DFT results

Q: What does r²SCAN+rVV10 give for Sr2MnInTe5 in Cmc2_1?
A: The electric field gradient V_zz at Mn is 1.65 ×10²¹ V/m², the η_Q(Mn) is 0.08, the modulus of the manganese nuclear quadrupole coupling e²Qq/h is 13.2 MHz, the highest Mn NQR frequency is 3.95 MHz, the electric field gradient V_zz at In is -5.95 ×10²¹ V/m² and the η_Q(In) is 0.93.

Q: What does r²SCAN+rVV10 give for Cs2LiVS4 in Fddd?
A: The modulus of the lithium nuclear quadrupole coupling e²Qq/h is 0.053 MHz, the highest Li NQR frequency is 0.027 MHz, the electric field gradient V_zz at V is 0.38 ×10²¹ V/m², the η_Q(V) is 0.23, the modulus of the vanadium nuclear quadrupole coupling e²Qq/h is 0.478 MHz and the highest V NQR frequency is 0.102 MHz.

Task: estimate the DFT-PBEsol result for β-platinum(IV) oxide (-4.5% uniaxial strain along [001], other dimensions held).
Answer: lowest zone-center optical phonon frequency (negative if imaginary) 184.2 cm-1

Task: estimate the r²SCAN+U+rVV10 shifted to the HSE06 gap result for CsRbNiCl4 in P2_1/m.
Answer: refractive index n (λ → ∞) 1.67, ε_∞ 2.78, index of refraction at 589 nm 1.69, Δn (long-wavelength limit) 0.035, optical anisotropy Δn (589 nm) 0.041 and Abbe number 36

Q: What does HISS give for Sr2CaPd3Si6 in C2/m?
A: The theoretical band gap is 0.00 eV.

Task: estimate the r²SCAN+rVV10 shifted to the HSE06 gap result for BaGa2As2 in P21/c.
Answer: n (λ = 589 nm, E at 11° to a) 4.16, principal refractive index at 589 nm (axis inclined 14° to c) 4.57 and index of refraction along b at a wavelength of 589 nm 4.87

Q: What does r²SCAN with HSE06 band edges give for substitutional Y on the Sr site in scheelite-type strontium chromate(VI) (in the growth that favours it most) (remark: further charges may be stable)?
A: The defect formation energy at the valence band maximum (q = +1) is -2.38 eV and the defect formation energy at the valence band maximum (q = 0) is 0.46 eV.

Task: estimate the MACE-MPA-0 (machine-learned potential) result for IrCu4Al3 in P3m1.
Answer: incompressibility 128 GPa

Task: estimate the DFT-r2SCAN result for the (103) surface of stannite Cu2MnSnSe4 in I-42m (ending in half a plane of Cu over Se and Sn, from the bulk band edges).
Answer: surface ionization potential 5.16 eV

Q: What does r²SCAN+SOC give for V3CoNi4 in I4/mmm?
A: The Co orbital magnetic moment (spin quantization axis along c) is 0.056 Bohr magnetons, the orbital magnetic moment of cobalt with spins along the a axis is 0.056 Bohr magnetons and the orbital magnetic moment of nickel with spins along the a axis is 0.013 Bohr magnetons.

Task: estimate the PET-MAD-S 1.6 (machine-learned potential) result for Rh2Zr3Cd in Fmmm (remark: doubtful: it relaxed to a cell whose proportions differ from the given one's by over 8%).
Answer: incompressibility 117 GPa

Task: estimate the DFT-HSE06 result for electron carriers in RbSmS2 in R-3m.
Answer: 300 K Seebeck coefficient when doped to 1e+18 carriers per cubic centimeter -530 μV K⁻¹, 300 K Seebeck coefficient when doped to 1e+19 carriers per cubic centimeter -333 μV K⁻¹, 300 K Seebeck coefficient when doped to 1e+20 carriers per cubic centimeter -151 μV K⁻¹ and 300 K Seebeck coefficient when doped to 1e+21 carriers per cubic centimeter -41 μV K⁻¹